Computed values

At the DFT-r2SCAN level, monoclinic Sn2Be2As3P [No. 5] (remark: signs depend on the cell's orientation) shows a lattice contribution to the linear electro-optic coefficient r61 of 0.02 pm/V, a lattice contribution to the linear electro-optic coefficient r43 of -0.35 pm/V, a lattice contribution to the linear electro-optic coefficient r41 of 0.13 pm/V, a lattice contribution to the linear electro-optic coefficient r32 of -0.52 pm/V, a lattice contribution to the linear electro-optic coefficient r12 of 0.37 pm/V and a lattice contribution to the linear electro-optic coefficient r52 of -0.35 pm/V.
At the r2SCAN and r2SCAN+rVV10 level, C6H4MoN6O8Zn2 [I-42m] (remark: signs depend on the cell's orientation) shows a lattice contribution to the linear electro-optic coefficient r63 of 0.35 pm/V and a lattice contribution to the linear electro-optic coefficient r41 of 0.03 pm/V.
According to r2SCAN and r2SCAN+rVV10, BaAg2SnTeS3 [P1] (remark: signs depend on the cell's orientation) has a lattice contribution to the linear electro-optic coefficient r53 of -12.0 pm/V, a lattice contribution to the linear electro-optic coefficient r43 of -9.48 pm/V, a lattice contribution to the linear electro-optic coefficient r13 of 8.16 pm/V, a lattice contribution to the linear electro-optic coefficient r23 of -4.45 pm/V, a lattice contribution to the linear electro-optic coefficient r33 of 3.98 pm/V and a lattice contribution to the linear electro-optic coefficient r62 of -2.78 pm/V.
According to DFT-r2SCAN, Zn7P10 [Fdd2] (remark: signs depend on the cell's orientation) has a lattice contribution to the linear electro-optic coefficient r13 of -0.43 pm/V, a lattice contribution to the linear electro-optic coefficient r51 of 0.49 pm/V, a lattice contribution to the linear electro-optic coefficient r23 of 0.11 pm/V, a lattice contribution to the linear electro-optic coefficient r33 of 0.05 pm/V and a lattice contribution to the linear electro-optic coefficient r42 of -0.18 pm/V.
According to DFT-r2SCAN, tetragonal SnMg2GeP4 [No. 82] (remark: signs depend on the cell's orientation) has a lattice contribution to the linear electro-optic coefficient r63 of 0.62 pm/V, a lattice contribution to the linear electro-optic coefficient r41 of 0.45 pm/V, a lattice contribution to the linear electro-optic coefficient r51 of 0.00 pm/V and a lattice contribution to the linear electro-optic coefficient r13 of -0.07 pm/V.
According to DFT-r2SCAN, LiZnPO4 [Pna21] (remark: signs depend on the cell's orientation) has a lattice contribution to the linear electro-optic coefficient r23 of -0.58 pm/V, a lattice contribution to the linear electro-optic coefficient r51 of 0.52 pm/V, a lattice contribution to the linear electro-optic coefficient r42 of -0.40 pm/V, a lattice contribution to the linear electro-optic coefficient r13 of 0.44 pm/V and a lattice contribution to the linear electro-optic coefficient r33 of -0.03 pm/V.
At the DFT-r2SCAN level, rhombohedral PdZnBi2O6 [No. 146] (remark: signs depend on the cell's orientation) shows a lattice contribution to the linear electro-optic coefficient r13 of 5.71 pm/V, a lattice contribution to the linear electro-optic coefficient r33 of 3.46 pm/V, a lattice contribution to the linear electro-optic coefficient r51 of 4.58 pm/V, a lattice contribution to the linear electro-optic coefficient r11 of -3.39 pm/V, a lattice contribution to the linear electro-optic coefficient r41 of -2.58 pm/V and a lattice contribution to the linear electro-optic coefficient r22 of 1.56 pm/V.
According to DFT-r2SCAN, tetragonal Cu4La4O4Se3S [No. 99] (remark: signs depend on the cell's orientation) has a lattice contribution to the linear electro-optic coefficient r51 of -0.54 pm/V, a lattice contribution to the linear electro-optic coefficient r33 of -0.26 pm/V and a lattice contribution to the linear electro-optic coefficient r13 of 0.03 pm/V.
According to DFT-r2SCAN, Be2PN3 [Cmc21] (remark: signs depend on the cell's orientation) has a lattice contribution to the linear electro-optic coefficient r33 of 1.06 pm/V, a lattice contribution to the linear electro-optic coefficient r13 of -0.27 pm/V, a lattice contribution to the linear electro-optic coefficient r51 of -0.26 pm/V, a lattice contribution to the linear electro-optic coefficient r42 of -0.23 pm/V and a lattice contribution to the linear electro-optic coefficient r23 of -0.25 pm/V.
At the DFT-r2SCAN level, Ca2GaRhO5 [Cmc21] (remark: signs depend on the cell's orientation) shows a lattice contribution to the linear electro-optic coefficient r33 of 1.62 pm/V, a lattice contribution to the linear electro-optic coefficient r42 of -0.34 pm/V, a lattice contribution to the linear electro-optic coefficient r51 of 0.05 pm/V, a lattice contribution to the linear electro-optic coefficient r13 of 0.08 pm/V and a lattice contribution to the linear electro-optic coefficient r23 of 0.10 pm/V.
According to DFT-r2SCAN, hexagonal CuDy3GeS7 [No. 173] (remark: signs depend on the cell's orientation) has a lattice contribution to the linear electro-optic coefficient r33 of 0.73 pm/V, a lattice contribution to the linear electro-optic coefficient r13 of -1.02 pm/V, a lattice contribution to the linear electro-optic coefficient r51 of -0.26 pm/V and a lattice contribution to the linear electro-optic coefficient r41 of -0.04 pm/V.
At the DFT-r2SCAN level, tetragonal BeAg2GeO4 [No. 82] (remark: signs depend on the cell's orientation) shows a lattice contribution to the linear electro-optic coefficient r63 of 2.11 pm/V, a lattice contribution to the linear electro-optic coefficient r41 of 0.42 pm/V, a lattice contribution to the linear electro-optic coefficient r13 of -1.26 pm/V and a lattice contribution to the linear electro-optic coefficient r51 of -0.38 pm/V.